Simulation summary

AlFeMn₂ (P4/mmm, no. 123) was studied in WC, where its magnetic moment equals 1.38 μB/atom. Within DFT-LDA, Au₅Pu (P6/mmm, no. 191) is found to have a magnetic moment of 0.95 μB/atom. AlCd₃CuTe₅ (P1, no. 1) was studied in r2SCAN+rVV10, where its magnetic moment equals 0.00 μB/atom. InMn₂O₆Sc (R3, no. 146) was studied in r2SCAN+U, where its magnetic moment equals 0.80 μB/atom. CdMgO₈Pu₂ (Cmmm, no. 65) was studied in r2SCAN meta-GGA, where its magnetic moment equals 0.00 μB/atom. Within r2SCAN+U, CoO₆SeSr (C2, no. 5) is found to have a magnetic moment of 0.11 μB/atom. Cr₂Ni₃Rh₃ (Pmmm, no. 47) was studied in r2SCAN meta-GGA, where its magnetic moment equals 0.25 μB/atom. CoMo₃ (Pm-3n, no. 223) was studied in MS1, where its magnetic moment equals 0.49 μB/atom. Within r2SCAN meta-GGA, N₃₂Sc₃₁ (Pm-3m, no. 221) (remark: the magnetic order is undecided) is found to have a magnetic moment of 0.03 μB/atom. PdSiZr₄ (P4/mcc, no. 124) was studied in r2SCAN meta-GGA, where its magnetic moment equals 0.00 μB/atom. alpha-samarium metal was studied in MS2 (remark: 4f moments left out), where its magnetic moment equals 0.00 μB/atom. Cu₂SnY₂ (P4/mbm, no. 127) was studied in MS2, where its magnetic moment equals 0.00 μB/atom. CeF₇Hf (P2₁, no. 4) was studied in r2SCAN+U, where its magnetic moment equals 0.11 μB/atom. Within r2SCAN meta-GGA, chromium sesquiselenide (Cr₂Se₃) (P-31c, no. 163) is found to have a magnetic moment of 1.20 μB/atom. Within r2SCAN+rVV10, AuF₃MnSr₂Te₂ (R-3m, no. 166) is found to have a magnetic moment of 0.00 μB/atom. Within r2SCAN meta-GGA, Ca₃CeNp₂P₆ (C2/m, no. 12) is found to have a magnetic moment of 0.50 μB/atom. CdI2-type titanium(IV) telluride was studied in vdW-DF3-opt2, where its magnetic moment equals 0.00 μB/atom. Ag₂BrCl₅V (I4mm, no. 107) was studied in HSE06 hybrid DFT, where its magnetic moment equals 0.11 μB/atom. Within r2SCAN meta-GGA, Ba₄Ir₃O₁₂Pa (R-3m, no. 166) is found to have a magnetic moment of 0.00 μB/atom. LiSScSe (R3m, no. 160) was studied in r2SCAN meta-GGA, where its magnetic moment equals 0.00 μB/atom. TiCu3P2 (Pmn21) was studied in r2SCAN+rVV10, where its magnetic moment equals 0.00 μB/atom. Within r2SCAN meta-GGA, B₂CsNi₂ (Pmm2, no. 25) is found to have a magnetic moment of 0.00 μB/atom. Within r2SCAN meta-GGA, Zr2MoC3 (P-3m1) is found to have a magnetic moment of 0.00 μB/atom. CGe₂RhTa₃ (P3m1, no. 156) was studied in r2SCAN meta-GGA, where its magnetic moment equals 0.00 μB/atom.